First-principles data

r2SCAN gives Zr3ScF15 (R-3c) a B0 of 101 GPa. r2SCAN+rVV10 and r2SCAN predicts that In2Te3 (I41md) has a highest thickness-shear piezoelectric coupling K² of 1.2 %, a maximum effective transverse piezoelectric coefficient e31,f of 0.12 C m⁻² and a maximum piezoelectric energy-harvesting figure of merit (FOM) of 0.21 GPa. r2SCAN predicts that a (1-10)-oriented Al24Pt9Y4 surface (P-1) has a γ_surf of 1.7 J m⁻². r2SCAN gives CoMnYC2 (I-4m2) a formation enthalpy of -0.1 eV/atom. r2SCAN+SOC gives holes in PdSb2S4 (P21/c) (remark: The undoped crystal's own electrons and holes change the coefficient by 10 μV/K or more up to 10¹⁹ per cm³ at 900 K, and the second set's often at heavier doping and lower temperature too. Those values hang on the gap, and on giving electrons and holes the same relaxation time. r2SCAN usually makes a gap too narrow. HSE06 gives these bands a gap of 1.40 eV) a maximum PF/τ at 300 K of 4.0 ×10¹⁰ W/(m K² s), a maximum PF/τ at 600 K of 11 ×10¹⁰ W/(m K² s) and a maximum PF/τ at 900 K of 19 ×10¹⁰ W/(m K² s). r2SCAN gives NbP (I41md) a 400–700 nm absorption cross section per volume of a sphere in water in the small-particle limit of 11 μm²/μm³ and a 700–1350 nm absorption cross section per volume of a sphere in water in the small-particle limit of 3.9 μm²/μm³. r2SCAN+U, scaled to measurement predicts that NiAs-type MgS (P63/mmc) has a Mn²⁺ emission energy (r2SCAN+U) of 1.78 eV. r2SCAN gives Pd6Y2B (R-3m) a ρλ along the worst axis of 27.0 ×10⁻¹⁶ Ω m².